According to HSE06, Li₅SiP₃ (No. 14) has a unit cell volume of 546.5 Å³ and a number of formula units Z of 4.
According to r2SCAN+U, ErNi₂ScO₅ (erbium nickel scandium oxide) (No. 36) has a unit cell volume of 382.3 Å³ and a number of atoms in the cell of 36.
According to r2SCAN, Th3Co2Sn7 (Cmmm) has a unit cell volume of 570.2 Å³, a number of formula units Z of 2 and a volume per atom of 23.76 Å³.
According to r2SCAN, MgScTe2 (Pmma) has a unit cell volume of 209.7 Å³, a number of formula units Z of 2 and a volume per atom of 26.21 Å³.
According to PET-MAD-S 1.6 (machine-learned potential), CsK5Bi2 (P3m1) has a unit cell volume of 380.1 Å³ and a number of formula units Z of 1.
According to r2SCAN+D3(BJ)-ATM, BaSr₂RhO₅ (barium strontium rhodium oxide) (No. 71) has a unit cell volume (18 atoms) of 269.6 Å³.
At the PBEsol level, Ba3Ni2O6 (I4/mmm) shows a unit cell volume of 317.3 Å³, a number of atoms in the cell of 22 and a volume per atom of 14.42 Å³.
At the BEEF-vdW level, HfPdCuGe₂ (hafnium palladium copper germanide) (No. 119) shows a unit cell volume (10 atoms) of 164.6 Å³ and a volume per atom of 16.46 Å³.